Simulation summary

Compound & Space group & Method & M_tot [μB per formula unit] \\
\hline
PdCl2 & Immm, No. 71 & HSE06+D3 & 0.00 \\